Computed values

We ran GFN1-xTB (tight binding) on GaInP2 in Cm and found that its cell volume V is 193.0 Å³, its number of atoms in the cell is 8 and its volume per atom is 24.12 Å³. When PaRbSe2 in R-3m is calculated with r2SCAN+rVV10, the conventional cell volume (hexagonal axes, Z = 3) is 365.5 Å³ and the volume per atom is 30.46 Å³.